Task: estimate the Stillinger-Weber (force field) result for Zn7S2Se3Te2 in R3m, No. 160.
Answer: wavenumber of the lowest-lying optical phonon at the Brillouin zone centre (negative if imaginary) 33.05 1/cm

Task: estimate the r²SCAN result for intermetallic Ba5Ca in Cmmm, No. 65.
Answer: bulk resistivity times mean free path along the axis where the product is largest 83.5 ×10⁻¹⁶ Ω m² and transport spin polarisation -11 %

Q: What does r2SCAN+rVV10 shifted to the HSE06 gap give for Ac2NSeBr in C2/m, No. 12?
A: The static refractive index n(0) is 2.28, the high-frequency dielectric constant is 5.21, the refractive index at 589 nm is 2.41, the birefringence Δn at long wavelengths is 0.114, the birefringence at 589 nm is 0.169 and the direct absorption onset at α = 1 μm⁻¹ is 2.79 eV.

Q: What does r2SCAN+U give for the lanthanum cobalt fluoride LaCoF5 in C2/c, No. 15?
A: The bulk/shear modulus ratio is 3.28, the longitudinal speed of sound is 5.19 km/s, the speed of sound (transverse waves) is 2.42 km/s, the Debye-averaged speed of sound is 2.72 km/s, the θ_Debye is 319 K and the minimum lattice thermal conductivity κ_min is 0.86 W/m-K.